{"formula": "Mn5HgS2Te4", "sg": "P3m1", "case": "on the lattice of Cd5HgS2Te4", "xc": "LDA", "net magnetic moment μ [μB per atom]": 2.06}
{"formula": "Sc₃Al₂N₅", "sg": "R-3m", "case": "+3% equibiaxial strain in (0001)", "xc": "GW (G0W0 from r2SCAN)", "calculated minimum direct band gap [eV]": 3.011}
{"formula": "AgPtF₅", "sg": "C2/c", "xc": "r2SCAN", "average Bader volume per Ag atom [Å³]": 19.0, "average Bader volume per Pt atom [Å³]": 12.4, "average Bader volume per F atom [Å³]": 13.5}
{"formula": "LaNi₄Zn", "sg": "P-6m2", "xc": "r2SCAN", "magnitude of CQ(Zn) [MHz]": 24.2, "highest nuclear quadrupole resonance frequency of zinc [MHz]": 7.26}
{"formula": "PbO", "sg": "P212121", "xc": "r2SCAN", "effective mass of electrons [m_e]": 0.63}
{"formula": "Cs₂RbZrOF₅", "sg": "I4mm", "xc": "HSE06", "calculated Eg (direct) [eV]": 6.40, "calculated band gap in the presence of spin-orbit coupling [eV]": 6.40}
{"formula": "Th₇Co₄Ge₂Si₇", "sg": "Pm", "case": "compare: mixture", "xc": "LDA against the same mixture relaxed again", "formation energy with respect to competing phases (LDA) [meV atom⁻¹]": 29}
{"formula": "Ba₃Au₄In₄", "sg": "I-43m", "xc": "r2SCAN", "Re εr at 633 nm wavelength": 2.1, "optical dielectric constant (imaginary part, 633 nm)": 14}
{"formula": "rutile chromium(IV) oxide", "measured": "saturation magnetisation = 0.647 T (rutile, 293 K)", "xc": "r2SCAN+U", "net magnetization [T]": 0.82, "spin polarization of the density of states at the Fermi level [%]": 100}
{"formula": "PdPt₃Zn₄", "sg": "I4/mmm", "xc": "r2SCAN", "modulus of elasticity in shear [GPa]": 70.3, "Young's modulus (Y) [GPa]": 187, "Poisson coefficient": 0.33, "ρ [g cm⁻³]": 14, "inverse volume compressibility [GPa]": 187, "universal anisotropy index A^U": 0.65}
{"formula": "Ge₆SSeTe₄", "sg": "P3m1", "case": "point defect Sn_Ge (site 3 of 6), 16.7% Sn doping", "xc": "HLE17", "calculated largest gap near EF [eV]": 0.651, "calculated gap between the highest occupied and lowest unoccupied levels [eV]": 0.651}
{"formula": "TaNbS", "sg": "P4/nmm", "xc": "r2SCAN+rVV10", "net magnetic moment μ [μB per atom]": 0.00}
{"formula": "RbKCdTe₂", "sg": "I-4m2", "xc": "PBEsol", "lowest ω_opt(Γ) (< 0 if imaginary) [cm-1]": 28.01}
{"formula": "CaLaPd₂Pt₆B₂", "sg": "P6/mmm", "xc": "r2SCAN", "Re εr at 633 nm wavelength": -3.6, "optical dielectric constant (imaginary part, 633 nm)": 21}
{"formula": "Ba₂PtSe", "sg": "P4/mmm", "xc": "r2SCAN+rVV10 shifted to the HSE06 gap", "calculated excess of the optical onset over the energy gap [eV]": 0.02, "direct optical absorption onset E_onset at 10 μm⁻¹ [eV]": 1.83, "α_direct at λ = 589 nm [per μm]": 14, "ideal PCE at 0.5 μm absorber thickness (direct transitions only) [%]": 29.5}
{"formula": "Pt₃Zn", "sg": "C2/m", "xc": "r2SCAN", "ΔHf [eV/atom]": -0.32}